At the r²SCAN level, In4Al2PBi5 (P3m1) shows a volume of the conventional unit cell (Z = 1) of 410.1 Å³. According to SevenNet-0 (machine-learned potential), BaCaTi2O6 (P4/mmm, No. 123) has a unit cell volume (10 atoms) of 124.4 Å³. At the r²SCAN level, InGa3P2As2 (P3m1) shows a cell volume V (8 atoms) of 182.6 Å³. According to GGA-PBE, NbGa3 (I4/mmm, No. 139) has a volume of the unit cell of 128.7 Å³ and a number of formula units Z of 2. At the DFT-LDA level, PbGe6Si (P3m1, No. 156) shows a volume of the unit cell of 193.1 Å³ and a number of formula units Z of 1. According to SevenNet-l3i5 (machine-learned potential), Na2Mg2CS (P4mm, No. 99) has a cell volume of 108.4 Å³ and a number of formula units Z of 1. According to r2SCAN+D4, Nb2PtTe6 (C2/m, No. 12) has a unit-cell volume (Z = 2) of 497.9 Å³. According to r2SCAN+rVV10, CdTe (Pbca, No. 61) has a volume of the unit cell of 559.0 Å³ and a number of atoms in the cell of 16. According to r2SCAN+U+rVV10, CoRu2O6 (P-31m) has a unit cell volume (9 atoms) of 94.50 Å³. At the GGA-PBEsol level, Au3Ag (I4/mmm) shows a volume of the unit cell (8 atoms) of 135.1 Å³. At the HSE level, ScZrRuRh (F-43m) shows a volume of the conventional unit cell of 269.2 Å³ and a number of atoms in the cell of 16. According to HSE, BaSnS3 (C2/m, No. 12) has a cell volume (Z = 4) of 580.5 Å³ and a volume per atom of 29.03 Å³. At the GGA-PBE level, Sr2FeP3 (P21/c) shows a unit cell volume (24 atoms) of 538.8 Å³ and a volume per atom of 22.45 Å³. At the r²SCAN level, RhB (P-6m2, No. 187) shows a volume of the conventional unit cell of 20.80 Å³ and a number of atoms in the cell of 2. At the GGA-PBEsol level, Ca3SeC3 (P-6m2, No. 187) shows a cell volume of 129.5 Å³, a number of formula units Z of 1 and a volume per atom of 18.50 Å³. At the GGA-PBEsol level, La2TiRuO6 (P4/mmm, No. 123) shows a volume of the conventional unit cell (Z = 1) of 120.2 Å³. At the PET-MAD-S 1.6+D3(BJ) (machine-learned potential) level, RbNa3H4 (Pm-3m, No. 221) shows a unit-cell volume of 142.0 Å³ and a number of formula units Z of 1. According to optB86b-vdW, pilsenite (Bi4Te3) (R-3m) has a cell volume (hexagonal axes) of 726.0 Å³, a number of formula units Z of 3 and a volume per atom of 34.57 Å³. At the GGA-PBEsol level, YI3 (P63/m, No. 176) shows a unit cell volume of 324.9 Å³ and a number of formula units Z of 2. At the DFT-LDA level, AgIr3 (Pm-3m, No. 221) shows a cell volume V (Z = 1) of 57.38 Å³. According to GGA-PBEsol, Cs2NaInI4 (P2/m, No. 10) has a cell volume (Z = 1) of 362.4 Å³. According to vdW-DF-cx, cubic perovskite BaNbO3 (Pm-3m, No. 221) has a unit cell volume of 68.55 Å³, a number of formula units Z of 1 and a volume per atom of 13.71 Å³. According to r²SCAN, HfZr2FeRh2Al3 (Amm2, No. 38) has a cell volume of 301.0 Å³ and a number of formula units Z of 2. According to MACE-MPA-0 (machine-learned potential), La6Sn3O2 (I4/mmm, No. 139) has a cell volume of 644.8 Å³ and a number of formula units Z of 2.